First-principles data

| Compound | Space group | System | Method | Remark | Result |
|---|---|---|---|---|---|
| CdAl4As4S(11-20) surface | R3m, no. 160 | CdAl4As4S-terminated, with CdAl4As4S beneath, from the bulk band edges | DFT-r2SCAN | - | surface IP 5.6 eV |
| BaBi2Se4(001) surface | Cmcm, no. 63 | Se-terminated, with Bi beneath, from the bulk band edges | DFT-HSE06 | - | surface IP 5.8 eV |
| HfNbO4(110) surface | I41md, no. 109 | terminated by 2 O, with HfNb beneath, from the bulk band edges | DFT-HSE06 | - | surface IP 5.4 eV |
| BaSnO2(001) surface | P21/c, no. 14 | O-terminated, with Ba2Sn2O2 beneath, from the bulk band edges | DFT-HSE06 | - | surface IP 3.6 eV |
| Sr2AlSbO6(100) surface | Fm-3m, no. 225 | Sr2O2-terminated, with AlSbO4 beneath, from the bulk band edges | DFT-HSE06 | - | surface IP 4.8 eV |
| Ca3Al2As4(110) surface | C2/c, no. 15 | Ca-terminated, with As beneath, from the bulk band edges | DFT-HSE06 | - | surface IP 3.6 eV |
| rock-salt CsH(110) surface | Fm-3m, no. 225 | CsH-terminated, with CsH beneath, from the bulk band edges | r²SCAN+rVV10 | - | surface IP 3.4 eV |
| AsSbSeTe2 | - | sheet | HSE06@PBE | doubtful | IP 5.5 eV |
| CdGe5O6 | - | 2D sheet | DFT (LDA) | doubtful | IP 5.0 eV |
| K2Mn3S4 | P2/c | (001) surface, ending in half a plane of K over Mn, from the bulk band edges | DFT-HSE06 | - | surface IP 5.8 eV |
| Cs2GeSe3(20-1) surface | C2/m, no. 12 | Cs-terminated, with Se beneath, from the bulk band edges | DFT-HSE06 | - | surface IP 4.7 eV |
| huntite-type LaFe3(BO3)4(11-23) surface | - | O-terminated, with a half-occupied layer of O, La (out of LaO), a half-occupied layer of B, a half-occupied layer of O, O, BO, a half-occupied layer of Fe, O (out of 3 O) and O beneath, from the bulk band edges | r²SCAN+U | - | surface IP 6.5 eV |